DFT results

[Boltzmann equation in r2SCAN, with Hf's mass set to 91.2] HfMg2O4 (#12), temperature: 300, mass of: Hf, mass: 91.2: share of the lattice thermal conductivity that is tunnelling between modes at 300 K by the Boltzmann equation in r2SCAN, with one element's mass changed = 2.42 %, share of the heat-carrying phonons' scattering that is by four-phonon collisions at 300 K by the Boltzmann equation in r2SCAN, with one element's mass changed = 10.5 %, free path beyond which half of the heat is carried at 300 K by the Boltzmann equation in r2SCAN, with one element's mass changed = 80.6 nm, lattice thermal conductivity along a at 300 K by the Boltzmann equation in r2SCAN, with one element's mass changed = 10.12 W/(m K), lattice thermal conductivity along b at 300 K by the Boltzmann equation in r2SCAN, with one element's mass changed = 18.91 W/(m K), lattice thermal conductivity along c at 300 K by the Boltzmann equation in r2SCAN, with one element's mass changed = 13.62 W/(m K)